DFT results

Crystal; Space group; Theory; Result
ordered Mg₀.₅Zn₀.₅Se; #156; PBE; "conventional cell volume (4 atoms) 101.2 Å³; volume per atom 25.29 Å³"
Ru6Sn5P; Immm; PET-OMat-S (machine-learned potential); "conventional cell volume 392.6 Å³; number of atoms in the cell 24"
SnAg₄In₃; #187; HSEsol; conventional cell volume (8 atoms) 165.4 Å³
Sn₂AsTe; #166; r2SCAN+rVV10; "conventional cell volume (hexagonal axes) 690.7 Å³; number of formula units Z 6"
Ba₃Ni₂NbO₉; #160; r2SCAN+U; "conventional cell volume (hexagonal axes, Z = 3) 619.6 Å³; volume per atom 13.77 Å³"
Hf₂Te; #12; r²SCAN; "conventional cell volume (Z = 32) 2556 Å³; volume per atom 26.63 Å³"
Pb₂NCl; #166; r²SCAN; conventional cell volume (hexagonal axes, 12 atoms) 271.3 Å³
EuLu₂O₄; #63; r²SCAN; "conventional cell volume 389.2 Å³; number of atoms in the cell 28"
CoPt; #221; PBEsol; conventional cell volume (2 atoms) 26.20 Å³
alpha-quartz silicon dioxide; -; BKS (force field); "conventional cell volume 114.5 Å³; number of formula units Z 3"
In2AlP3; P3m1; PBEsol; "conventional cell volume 142.0 Å³; number of atoms in the cell 6"
NiAs-type chromium antimonide; #194; PBE; conventional cell volume (Z = 2) 81.84 Å³